Computed values

[r2SCAN+rVV10] CrFCl2 [Immm, no. 71], (001) biaxial strain, ε∥ = +2%, ε⊥ = 0 (remark: doubtful): conduction-band effective mass = 1.20 m_e
[r2SCAN+rVV10] Sc2SeTe2 [R3m, no. 160], -2.4% biaxial strain parallel to (0001): conduction-band effective mass = 0.47 m_e
[r2SCAN+rVV10] ZnC6H2O4N2·2H2O [P-1, no. 2]: conduction-band effective mass = 1.90 m_e
[PBEsol] Mg2InGa3O8 [R-3m, no. 166]: conduction-band effective mass = 0.27 m_e
[r2SCAN+rVV10] AlBr3 [P21/c, no. 14]: conduction-band effective mass = 0.42 m_e
[r2SCAN] LiCmTiO4 [P4/nmm, no. 129]: conduction-band effective mass = 0.92 m_e
[rVV10] C18H12Br4 [P-1], +1.2% biaxial strain in the (001) plane (remark: doubtful): conduction-band effective mass = 0.71 m_e
[r2SCAN] La3CoGaS7 [P63]: conduction-band effective mass = 8.70 m_e